First-principles data

NbCuRhAl in #99 was studied in r2SCAN+SOC, where its DOS within ~0.2 eV of E<sub>F</sub> equals 0.591 states/eV per atom and its Fermi-surface average of v<sub>F</sub> equals 4.203 10⁵ m/s.
Within phonons alone in r2SCAN, at 300 K, Au5Cd in P-62m is found to have a r2SCAN electron mean free path at 300 K of 18.1 nm.